Computed values

Q: What does r2SCAN give for SrCa2Ag6 (P6/mmm, hexagonal)?
A: The conventional cell volume (Z = 1) is 219.5 Å³.

Q: What does BEEF-vdW give for YScCSe (P-3m1, trigonal)?
A: The volume of the unit cell (Z = 2) is 148.0 Å³.

Task: estimate the r2SCAN+rVV10 result for Tl7Pb15Bi5O (R3m, rhombohedral).
Answer: unit cell volume (hexagonal axes) 2505 Å³, number of atoms in the cell 84 and volume per atom 29.82 Å³

Task: estimate the PBEsol result for TlCd2BO3BrCl (R3, rhombohedral).
Answer: volume of the conventional unit cell (hexagonal axes) 673.8 Å³ and number of atoms in the cell 27